| Crystal | Symmetry | Case | Functional | Median MFP of heat-carrying phonons [nm] | Thermal-conductivity-weighted median phonon group velocity [km/s] | Median τ of heat-carrying phonons [ps] |
|---|---|---|---|---|---|---|
| barium vanadium nitride Ba$_{2}$VN$_{3}$ | Cmce, No. 64 | at T = 300 K | r2SCAN meta-GGA | 9.7 | 2.4 | 5.1 |
| PSe | P2$_{1}$/c, No. 14 | at T = 300 K | r2SCAN+rVV10 | 11 | 1.3 | 7.8 |
| CaLa2S4 | I-42d | at 300 K | r2SCAN meta-GGA | 20 | 2.5 | 7.2 |
| potassium neodymium niobium oxide KNd$_{2}$NbO$_{6}$ | C2/m, No. 12 | at T = 300 K | r2SCAN meta-GGA | 39 | 2.8 | 12 |
| intermetallic HfFeRuSn | F$\bar{4}$3m, No. 216 | at T = 300 K | r2SCAN meta-GGA | 41 | 2.5 | 17 |
| gadolinium copper oxide GdCuO$_{3}$ | Pnma, No. 62 | at T = 300 K | r2SCAN meta-GGA | 48 | 2.7 | 17 |
| BaHfGe$_{2}$O$_{7}$ | C2, No. 5 | at T = 300 K | r2SCAN meta-GGA | 22 | 2.8 | 6.8 |
| yttrium gallium oxide Y$_{4}$Ga$_{2}$O$_{9}$ | P2$_{1}$/c, No. 14 | at T = 600 K | r2SCAN meta-GGA | 19 | 3.2 | 5.9 |